According to r²SCAN, orthorhombic NiGeS (Pca2₁, #29) has a magnetic moment per formula unit of 0.00 μB.
According to MS-B86bl, monoclinic Ca₂FeBiO₆ (C2/m, #12) (remark: not the ground state) has a magnetic moment per formula unit of 3.01 μB.